Task: estimate the DFT (r2SCAN) result for Sc₃Mg₄Al (Immm).
Answer: E_f -0.14 eV/atom